Computed values

Compound  Symmetry  Theory  Result
CaLa3Fe  Pm-3m  r2SCAN+SOC  Fe orbital moment for magnetization along the a axis 0.032 μB
Hf3Mn2In3  P-62m  r2SCAN+SOC  Mn orbital moment for magnetization along the a axis -0.011 μB
NbCrP  Pnma  r2SCAN+SOC  orbital magnetic moment of niobium with spins along the b axis -0.005 μB; Nb orbital moment for magnetization along the a axis -0.004 μB
CoRh5  P4/mmm  r2SCAN+SOC  orbital magnetic moment of cobalt with spins along c 0.089 μB; Co orbital moment for magnetization along the a axis 0.080 μB
orthorhombic MnCoSi  Pnma  r2SCAN+SOC  orbital magnetic moment of cobalt with spins along c 0.033 μB
Cs2ReI5Br  I4mm  r2SCAN+SOC  orbital magnetic moment of bromine with spins along c 0.002 μB
L21 Ru2MnGa  -  r2SCAN+SOC  orbital magnetic moment of ruthenium with spins along [1 −1 0] 0.006 μB; orbital magnetic moment of manganese with spins along [1 −1 0] 0.027 μB
G-phase MnAl12  -  r2SCAN+SOC  Mn orbital moment for magnetization along the a axis 0.007 μB
FeCo2Ni  P4/mmm  r2SCAN+SOC  orbital magnetic moment of cobalt with spins along c 0.070 μB; orbital magnetic moment of nickel with spins along c 0.038 μB; Co orbital moment for magnetization along the a axis 0.063 μB; Ni orbital moment for magnetization along the a axis 0.034 μB
TiNi2Pd3  Cmmm  r2SCAN+SOC  Ti orbital moment for magnetization along the a axis -0.003 μB
LuCoSn  Pnma  r2SCAN+SOC  Lu orbital moment for magnetization along the a axis -0.003 μB; Co orbital moment for magnetization along the a axis 0.086 μB; orbital magnetic moment of cobalt with spins along c 0.085 μB
CoRhAs  Pnma  r2SCAN+SOC  Co orbital moment for magnetization along the a axis 0.027 μB; Rh orbital moment for magnetization along the a axis 0.004 μB
CrTiSe3  P21/m  r2SCAN+SOC  orbital magnetic moment of titanium with spins along the b axis -0.014 μB
MnNi4Ir  Cmmm  r2SCAN+SOC  orbital magnetic moment of manganese with spins along the b axis 0.079 μB; orbital magnetic moment of iridium with spins along the b axis -0.046 μB
Zr3CoC  Cmcm  r2SCAN+SOC  orbital magnetic moment of cobalt with spins along the b axis 0.052 μB
Co2MnIn  P4/mmm  r2SCAN+SOC  orbital magnetic moment of cobalt with spins along c 0.045 μB; Co orbital moment for magnetization along the a axis 0.058 μB